DFT results

Nb5Si3/Si(111) Schottky junction, with interfacial P
functional: r2SCAN meta-GGA
interfacial energy: 1.12 J/m^2

YRh2/ZnO(000-1) Schottky junction
functional: r2SCAN meta-GGA
interfacial energy: -2.40 J/m^2

Ti5Si3 on AlAs(110)
functional: r2SCAN meta-GGA
interfacial energy: 1.06 J/m^2

Zr/ZnO(000-1) Schottky junction
functional: r2SCAN meta-GGA
interfacial energy: -6.73 J/m^2